First-principles data

1. NbV$_6$Ru$_5$ (space group Cmmm): r2SCAN+SOC μ$_{orb}$ of Nb (spins ∥ c) -0.003 Bohr magnetons, orbital moment of Nb for a-axis magnetisation -0.003 Bohr magnetons
2. CoPdPt$_2$ (space group R$\bar{3}$m): r2SCAN+SOC μ$_{orb}$ of Co (spins ∥ c) 0.102 Bohr magnetons
3. Sc$_4$Co$_2$NiIr (space group R$\bar{3}$m): r2SCAN+SOC μ$_{orb}$ of Ni (spins ∥ c) 0.037 Bohr magnetons, orbital moment of Ni for a-axis magnetisation 0.038 Bohr magnetons, orbital moment of Ir for a-axis magnetisation 0.035 Bohr magnetons
4. Fe$_2$CoPtN (space group P4/mmm): r2SCAN+SOC μ$_{orb}$ of Pt (spins ∥ c) 0.110 Bohr magnetons, μ$_{orb}$ of N (spins ∥ c) 0.003 Bohr magnetons, orbital moment of Co for a-axis magnetisation 0.052 Bohr magnetons
5. NbVZn4 (space group F-43m): r2SCAN+SOC orbital moment of Nb for a-axis magnetisation -0.034 Bohr magnetons, orbital moment of V for a-axis magnetisation -0.033 Bohr magnetons
6. VCrCo$_2$ (space group P4/mmm): r2SCAN+SOC μ$_{orb}$ of V (spins ∥ c) -0.006 Bohr magnetons, μ$_{orb}$ of Co (spins ∥ c) 0.038 Bohr magnetons, orbital moment of V for a-axis magnetisation -0.008 Bohr magnetons, orbital moment of Co for a-axis magnetisation 0.038 Bohr magnetons
7. LiCr$_2$N$_3$ (space group Cmcm): r2SCAN+SOC orbital moment of Cr for a-axis magnetisation -0.022 Bohr magnetons, chromium orbital moment m$_{orb}$ for the [0 1 −0.07] spin direction -0.020 Bohr magnetons
8. VPd$_3$Pt$_2$ (space group Cmmm): r2SCAN+SOC μ$_{orb}$ of V (spins ∥ c) 0.059 Bohr magnetons, μ$_{orb}$ of Pt (spins ∥ c) 0.049 Bohr magnetons, orbital magnetic moment of vanadium with spins along the b axis 0.015 Bohr magnetons, orbital magnetic moment of platinum with spins along the b axis 0.054 Bohr magnetons